Computed values

Formula & Symmetry & Theory & Result \\
\hline
monoclinic zinc diarsenide & - & r2SCAN & 3d-projected electron count per Zn site in the occupied bands 10; Zn 3d-band center vs. VBM (occupied states) -7.22 eV; 4s-projected electron count per As site in the occupied bands 1.7; As 4s-band center vs. VBM (occupied states) -11.20 eV; 4p-projected electron count per As site in the occupied bands 3.8; As 4p-band center vs. VBM (occupied states) -3.38 eV \\
Sr$_{3}$V$_{2}$O$_{6}$ & P$\bar{1}$, #2 & r²SCAN+U & 3d-projected electron count per V site in the occupied bands 3.2; V 3d-band center vs. VBM (occupied states) -2.74 eV; 2p-projected electron count per O site in the occupied bands 5.2; O 2p-band center vs. VBM (occupied states) -4.03 eV \\
CuNiCo$_{4}$S$_{8}$ & F$\bar{4}$3m, #216 & r2SCAN & 3p-projected electron count per S site in the occupied bands 4.5; band center ε_3p − E$_{F}$ of occupied S states -4.21 eV \\
WAl2 & P6422 & r2SCAN & 5d-projected electron count per W site in the occupied bands 5.3; band center ε_5d − E$_{F}$ of occupied W states -1.88 eV; 3p-projected electron count per Al site in the occupied bands 2.2; band center ε_3p − E$_{F}$ of occupied Al states -3.38 eV \\
Ba2CuGaS4 & P21/m & r2SCAN & 5p-projected electron count per Ba site in the occupied bands 6.0; Ba 5p-band center vs. VBM (occupied states) -12.63 eV; 3d-projected electron count per Cu site in the occupied bands 9.8; Cu 3d-band center vs. VBM (occupied states) -1.35 eV; 4s-projected electron count per Ga site in the occupied bands 1.0; Ga 4s-band center vs. VBM (occupied states) -8.21 eV \\
TaNbO$_{4}$ & P2/c, #13 & r2SCAN & 5d-projected electron count per Ta site in the occupied bands 2.4; band center ε_5d − E$_{F}$ of occupied Ta states -7.14 eV; 4d-projected electron count per Nb site in the occupied bands 3.2; band center ε_4d − E$_{F}$ of occupied Nb states -3.66 eV; 2p-projected electron count per O site in the occupied bands 4.9; band center ε_2p − E$_{F}$ of occupied O states -6.02 eV \\
KNaLaTaO$_{5}$ & P4/nmm, #129 & r2SCAN & 3p-projected electron count per K site in the occupied bands 6.0; K 3p-band center vs. VBM (occupied states) -12.47 eV; 5d-projected electron count per La site in the occupied bands 1.1; La 5d-band center vs. VBM (occupied states) -2.32 eV; 4f-projected electron count per La site in the occupied bands 0.2; La 4f-band center vs. VBM (occupied states) -1.11 eV \\